Computed values

Q: What does r2SCAN give for LiGe₂N₃ in Cmc2₁, orthorhombic?
A: The unit cell volume (24 atoms) is 265.4 Å³.

Q: What does PBEsol give for Hf2Ti2NbC2N3 in Imm2?
A: The volume of the conventional unit cell (Z = 2) is 214.2 Å³ and the volume per atom is 10.71 Å³.

Q: What does PET-OMat-S (machine-learned potential) give for Na₂WO₄ in I4̄2m, tetragonal?
A: The cell volume V is 279.4 Å³, the number of formula units Z is 2 and the volume per atom is 19.95 Å³.

Q: What does PBE0 give for Sn₄As₃ in R3̄m, rhombohedral?
A: The conventional cell volume (hexagonal axes, Z = 3) is 538.4 Å³.

Task: estimate the PET-MAD-S 1.6 (machine-learned potential) result for Ta₂V₃CN₄ in Cm, monoclinic.
Answer: unit-cell volume (20 atoms) 192.8 Å³

Q: What does SCAN+rVV10 give for MoAs in P-6m2?
A: The cell volume (Z = 1) is 31.57 Å³ and the volume per atom is 15.79 Å³.

Q: What does r2SCAN+rVV10 give for MgZn₂S₃ in Cc, monoclinic?
A: The unit cell volume is 488.9 Å³, the number of formula units Z is 4 and the volume per atom is 20.37 Å³.

Q: What does PET-OMat-S (machine-learned potential) give for Zr₄NiPt₃Ge₄ in Pm, monoclinic?
A: The volume of the conventional unit cell (12 atoms) is 204.3 Å³.

Q: What does r2SCAN give for ScZr₃Ni₈ in R3m, rhombohedral?
A: The unit cell volume (hexagonal axes, Z = 3) is 492.1 Å³.

Q: What does r2SCAN give for Na5Li3S4 in Pm?
A: The unit cell volume is 226.7 Å³ and the number of formula units Z is 1.

Q: What does HSE06 give for LiLa₂AgO₂S₂ in P4̄m2, tetragonal?
A: The cell volume (8 atoms) is 145.5 Å³ and the volume per atom is 18.18 Å³.

Q: What does PBEsol give for CdHgZn₂S₄ in R3m, rhombohedral?
A: The volume of the unit cell (hexagonal axes, 24 atoms) is 528.2 Å³.